crystal	symmetry	system	functional	result
AgO2Sb	No. 15	in the NaSbO2 lattice	r2SCAN+D4	lowest ω_opt(Γ) (< 0 if imaginary) 43.76 cm-1; average electronic part of the relative permittivity 6.074; mean long-wavelength refractive index 2.465
Cd2Mg3S2Te3	R3m	-	AM05	lowest ω_opt(Γ) (< 0 if imaginary) 17.81 cm-1